First-principles data

At the r2SCAN level, Cu1 La4 Pd1 (P4/mcc) shows a volume of the unit cell of 349.4 Å³ and a number of atoms in the cell of 12. According to r2SCAN, Al1 Fe3 Ti2 (P63/mmc) has a volume of the unit cell of 162.2 Å³, a number of atoms in the cell of 12 and a volume per atom of 13.52 Å³. At the HSE06 level, Au3 P1 Se4 (I-42m) shows a volume of the unit cell of 392.4 Å³ and a number of formula units Z of 2. At the r2SCAN+rVV10 level, Ca1 O5 Si2 (Pnma) shows a volume of the unit cell of 402.2 Å³ and a number of atoms in the cell of 32. At the r2SCAN level, Au2 Ba1 Ga2 (I4/mmm) shows a volume of the unit cell (10 atoms) of 231.9 Å³. At the PBE level, Ni1 Pt1 (Pm-3m) shows a volume of the unit cell of 26.62 Å³ and a number of formula units Z of 1. According to HSE06, CdCl2-type cobalt dichloride (R-3m) has a volume of the unit cell (hexagonal axes, Z = 3) of 220.1 Å³ and a volume per atom of 24.46 Å³. At the HSEsol level, scheelite-type gadolinium lithium fluoride shows a volume of the unit cell (24 atoms) of 291.8 Å³.